First-principles data

formula & symmetry & system & theory & remark & result \\
\hline
PtNa2S2 & #36 & - & r2SCAN+SOC & The undoped crystal's own electrons and holes change the coefficient by 10 μV/K or more up to 10¹⁸ per cm³ at 900 K, and the second set's often at heavier doping and lower temperature too. Those values hang on the gap, and on giving electrons and holes the same relaxation time. r2SCAN usually makes a gap too narrow. HSE06 gives these bands a gap of 2.26 eV & Seebeck coefficient S (undoped, DOS scattering, 900 K) -691 μV K⁻¹ \\
MgRhIrIn & F-43m & - & DFT-r2SCAN & - & ε2^inter(3 eV) 11; ε2^inter(5 eV) 7.4 \\
ordered Ag2Se2.5S0.5 (201) & #59 & - & DFT-r2SCAN & - & surface energy σ 0.25 J m⁻² \\
P4mm BaTiO3(100) on Pn-3m Cu2O(110) & - & - & r2SCAN+rVV10 & - & minimum interfacial distance 1.86 angstrom \\
ZrTaCo & Fddd & - & DFT-r2SCAN & - & electronic density of states at the Fermi level N(EF) 0.75 per eV per atom \\
sulphur & #12 & - & PET-MAD-S 1.6+D3(BJ) (machine-learned potential) & - & softest optical mode frequency at q = 0 (negative if unstable) -157.5 cm^-1 \\
ZnNi4Co2 & #12 & - & DFT-HSE06 & - & calculated electronic band gap 0.00 eV \\
InIrLa3 & #8 & - & DFT-r2SCAN & - & atomic volume 30.0 Å^3/atom \\
AuK3Te & #63 & - & r2SCAN+rVV10 & - & mean atoms-in-molecules (AIM) charge on K 0.77 e; mean atoms-in-molecules (AIM) charge on Au -0.86 e; mean atoms-in-molecules (AIM) charge on Te -1.46 e \\
Pd13Ni3 & #38 & - & DFT-r2SCAN & - & Ni–Pd nearest-neighbor distance 2.64 angstrom; nearest-neighbour spacing d(Pd–Pd) 2.67 angstrom \\
ZnCa2O3 & #36 & - & DFT-r2SCAN & - & position of the strongest Raman peak 375 cm^-1; % of total integrated Raman intensity in the dominant peak 37; Raman scattering efficiency of the most intense mode 44 ×10⁻⁹ per cm per sr; total Raman efficiency S_tot 120 ×10⁻⁹ per cm per sr; mean ε∞ 3.41 \\
silver niobium oxide (0001) & #161 & - & DFT-r2SCAN & - & surface energy σ 0.90 J m⁻² \\
In2Se2S3 & #12 & - & rev-vdW-DF2 & - & ΔHf -0.34 eV atom⁻¹ \\
Cd32SnSe23S8 & Cm & (110) surface & DFT-r2SCAN & - & surface energy σ 0.32 J m⁻² \\
CaLa2Te4 & I-42d & - & r2SCAN+SOC & - & electrical conductivity per relaxation time σ/τ of the undoped material at 600 K 1.3e-05 ×10¹⁸ per Ω m s; electrical conductivity per relaxation time σ/τ of the undoped material at 900 K 0.0020 ×10¹⁸ per Ω m s \\
P-43m Cu3VSe4(110) on I-42d CuInSe2(110) & - & - & r2SCAN+rVV10 & - & work of separation 0.635 J m⁻²; minimum interfacial distance 2.29 angstrom \\
Zr3La4O12 & #2 & - & DFT-r2SCAN & - & hull distance 67 meV per atom; cohesion energy 7.24 eV atom⁻¹; theoretical density 6.03 g/cm3 \\
Al2K2Si3S10 & #43 & - & r2SCAN+rVV10 & - & Si–S nearest-neighbor distance 2.10 angstrom; Al–S nearest-neighbor distance 2.24 angstrom; K–S nearest-neighbor distance 3.26 angstrom \\
Ho2Zn17 & R-3m & Ho 3d core level, reference: holmium, in space group 194 & DFT-r2SCAN & - & binding energy shift ΔEB 0.57 eV; initial-state CLS 0.29 eV; screening contribution to the core-level shift 0.29 eV \\
orthorhombic Cs2Se3(010)/cubic Si(100) interface & - & - & r2SCAN+rVV10 with HSE06 band edges & - & VBO (Cs2Se3 − Si) -1.07 eV; CBO (Cs2Se3 − Si) -0.549 eV \\
InAu4Y & #65 & - & DFT-r2SCAN & - & ΔHf -0.57 eV atom⁻¹ \\
ordered CdTe0.25Se0.75 & #25 & missing tellurium atom (V_{Te}), under the most favorable growth conditions for the defect & r2SCAN+rVV10 with HSE06 band edges & further charges may be stable & formation energy with the Fermi level at midgap 1.41 eV \\
C32H26N2O4 & #2 & - & r2SCAN+rVV10 & - & ΔE(VB1–VB2) 1.04 eV \\
PuHF4 & #63 & - & DFT-r2SCAN & - & ΔHf -3.29 eV atom⁻¹ \\